r²SCAN+rVV10 run on C2H6OS (space group P21/c) finished: E_hull = 153 meV atom⁻¹, crystal binding energy relative to isolated atoms = 3.83 eV atom⁻¹, mass density = 1.37 g/cm^3